Simulation summary

- In4PAs3 (P-4m2): r2SCAN density 5.343 g/cm³, mean distance to the nearest neighbour 2.616 Å, lattice constant a 4.286 Å, lattice constant c 12.10 Å, mean distance from the In site to its 4 nearest neighbours 2.623 Å
- ordered HfSi$_{0.5}$Ge$_{1.5}$N$_4$ (#12): r2SCAN density 7.801 g/cm³, mean distance to the nearest neighbour 1.948 Å, lattice constant a 10.31 Å, lattice constant b 6.027 Å, lattice constant c 5.977 Å, β of the conventional cell 124.9 °
- amorphous ZnInWO$_x$ (Zn:In:W = 72:23:5): r2SCAN+rVV10 (remark: a learned potential made the glass) density 6.048 g/cm³, Young's modulus 89.135 GPa, mean coordination of the cations 4.521, mean bond length 2.023 Å, formation energy -1.656 eV/atom
- amorphous ZrMgLaO$_x$ (Zr:Mg:La = 57:29:14): r2SCAN+rVV10 (remark: a learned potential made the glass) density 5.11 g/cm³
- Mo3Ag2Si5 (P4/nmm): r2SCAN density 7.40 g/cm³, energy above competing phases 207 meV/atom, cohesive energy 4.76 eV/atom, states at Fermi level 0.53 per eV per atom
- CaLa$_7$Bi$_7$TeO$_{32}$ (#3): r2SCAN density 7.36 g/cm³, energy above competing phases 37 meV/atom, cohesive energy 5.01 eV/atom
- GaTiN$_2$ (#62): r2SCAN density 5.40 g/cm³, energy above competing phases 393 meV/atom, cohesive energy 5.18 eV/atom, states at Fermi level 0.45 per eV per atom
- barium tin tungsten oxide BaSnWO₆ (P312, no. 149): r2SCAN density 6.275 g/cm³, mean distance to the nearest neighbour 2.032 Å, lattice constant a 5.382 Å, lattice constant c 5.653 Å, mean distance from the Sn site to its 6 nearest neighbours 2.061 Å
- bismite (Bi$_2$O$_3$): r2SCAN+rVV10 density 9.52 g/cm³, energy above competing phases -50 meV/atom, cohesive energy 4.07 eV/atom; vs experiment: density = 9.371 g/cm³ (α (bismite), 298 K, X-ray density), cohesive energy = 1735.6 kJ/mol (298.15 K, enthalpy of atomisation at 298 K)
- amorphous Si-Zr-O-N (cation ratio Si:Zr = 87:13, N/(N+O) = 0.57): r2SCAN+rVV10 (remark: a learned potential made the glass) density 3.24 g/cm³
- CuScOSe (#129): r2SCAN density 5.74 g/cm³, energy above competing phases 61 meV/atom, cohesive energy 5.34 eV/atom
- CrVTe$_4$ (#14): r2SCAN+rVV10 density 6.69 g/cm³, energy above competing phases 24 meV/atom, cohesive energy 3.56 eV/atom, states at Fermi level 0.32 per eV per atom
- amorphous AlSiLaO$_x$ (Al:Si:La = 65:23:12): a learned potential density 3.274 g/cm³, number density 77.550 atoms/nm³, mean coordination of the cations 4.618
- Y2W2O7 (R3m): r2SCAN density 8.10 g/cm³, energy above competing phases 172 meV/atom, cohesive energy 6.82 eV/atom, states at Fermi level 0.24 per eV per atom
- SrY$_2$O$_4$ (#62): r2SCAN density 5.35 g/cm³, energy above competing phases -11 meV/atom, cohesive energy 6.68 eV/atom; vs experiment: density = 5.28 g/cm³ (ceramic, 298 K, bulk density of sintered sample, 98.8% dense)
- Ca$_3$Bi$_4$ (#63): r2SCAN+rVV10 density 7.11 g/cm³, energy above competing phases 48 meV/atom, cohesive energy 3.17 eV/atom, states at Fermi level 0.38 per eV per atom